formula  symmetry  functional  result
Ta3Te4S2  C2/m  r2SCAN  unit cell volume 479.0 Å³; number of atoms in the cell 18; volume per atom 26.61 Å³
orthorhombic lanthanum indate  Pnma  r²SCAN+rVV10  unit cell volume (20 atoms) 278.8 Å³
LaIrSiN  P4/nmm  LDA  unit cell volume (8 atoms) 128.6 Å³; volume per atom 16.08 Å³
Sr3Al2As4  C2/c  r²SCAN+rVV10  unit cell volume 959.4 Å³; number of atoms in the cell 36
PdSe2  Pa-3  PBE  unit cell volume 246.5 Å³; number of formula units Z 4; volume per atom 20.54 Å³
C7H8ClNOZn  P212121  r²SCAN+rVV10  unit cell volume (Z = 4) 798.0 Å³
Zn2In2S5  P-3m1  r²SCAN+rVV10  unit cell volume (Z = 1) 200.7 Å³
CdHgZn6Te3Se5  Cm  MACE-MPA-0 (machine-learned potential)  unit cell volume 882.7 Å³; number of formula units Z 2
LiGa3O5  Cm  r2SCAN  unit cell volume (36 atoms) 356.8 Å³
ordered Ta0.5Nb0.5C  R-3m  PBEsol  unit cell volume (hexagonal axes) 131.3 Å³; number of atoms in the cell 12
Ga3Sc5N7P  P3m1  SG4  unit cell volume 224.4 Å³; number of atoms in the cell 16
Mg2InNbO6  P-1  r²SCAN+rVV10  unit cell volume 232.4 Å³; number of formula units Z 2
CaTa2N3  P63/mcm  r2SCAN  unit cell volume (24 atoms) 270.2 Å³
TiV2CN2  I4mm  LDA  unit cell volume (Z = 2) 104.6 Å³; volume per atom 8.719 Å³
tricesium hexafluoroaluminate  Fm-3m  SevenNet-0 (machine-learned potential)  unit cell volume 837.6 Å³; number of atoms in the cell 40
ordered In0.5Al0.25Ga0.25P0.5Sb0.5  Cm  PET-OMAD-S (machine-learned potential)  unit cell volume (16 atoms) 428.4 Å³